| formula | space group | functional | energy separation ΔE to the next valence band [eV] |
|---|---|---|---|
| K2NdSmS4 | P2/m | r²SCAN+rVV10 | 0.00 |
| NaGaHfBr6 | P-31c | r²SCAN+rVV10 | 0.58 |
| CsAgO2 | Cmcm | r²SCAN | 0.00 |
| BiCuZrS4 | Imma | r²SCAN | 0.00 |
| Mg2NbBO6 | Pnma | r²SCAN | 0.00 |
| K3GeTe3 | C2/c | r²SCAN+rVV10 | 0.00 |
| MgGe2Te3 | Immm | r²SCAN+rVV10 | 1.01 |
| Cs2LiNp3O12 | R-3m | r²SCAN | 0.26 |